Hf2Sn (I4/mcm), on the lattice of Hf2Ge | r²SCAN | average nearest-neighbour interatomic distance: 2.729 angstrom | average distance from the Sn site to its 10 nearest neighbors: 2.805 angstrom
Mg₂Zn₂S₃Te (R3m), on the lattice of Mg2Cd2S3Te | GGA-PBEsol | average nearest-neighbour interatomic distance: 2.484 angstrom | average distance from the Zn site to its 4 nearest neighbors: 2.487 angstrom
InBiO₂, (10-10)-oriented slab, about 9 Å thick (on the ordered crystal's own axes), with As for the outermost Bi | GGA-PBEsol | average nearest-neighbour interatomic distance: 2.188 angstrom | height difference Δz between the highest and lowest atoms: 7.111 angstrom | first-neighbor distance from a substitutional site to the film's host atoms: 2.084 angstrom
Hf₅Ge₃ (P6₃/mcm), -1.5% biaxial strain in the (0001) plane, other dimensions held | r²SCAN | average nearest-neighbour interatomic distance: 2.701 angstrom | shortest Ge–X distance (X in the first shell): 2.681 angstrom | largest Ge–ligand distance in the first coordination shell: 3.251 angstrom
RbKOsO₂F₄ (Cm) | HSE (remark: doubtful: two programs disagree under PBEsol) | average nearest-neighbour interatomic distance: 2.114 angstrom | a-axis lattice constant: 10.05 angstrom | b-axis length: 6.114 angstrom | c lattice constant: 4.825 angstrom | mean K–neighbor distance (12 nearest neighbors): 3.029 angstrom | mean Rb–neighbor distance (12 nearest neighbors): 3.035 angstrom
Pb2CdS2Se (Imm2), +0.75% shear strain between [001] and [100] | HSE | average nearest-neighbour interatomic distance: 2.795 angstrom | shortest S–X distance (X in the first shell): 2.682 angstrom | largest S–ligand distance in the first coordination shell: 3.090 angstrom
Zr₄P₃O (Cmmm), +3.6% shear strain between [001] and [010] | r²SCAN | average nearest-neighbour interatomic distance: 2.502 angstrom | shortest O–X distance (X in the first shell): 2.411 angstrom | largest O–ligand distance in the first coordination shell: 2.509 angstrom
titanium (P6/mmm), +1% uniaxial strain along [0001], other dimensions held | r²SCAN | average nearest-neighbour interatomic distance: 2.709 angstrom | shortest Ti–X distance (X in the first shell): 2.637 angstrom | largest Ti–ligand distance in the first coordination shell: 2.998 angstrom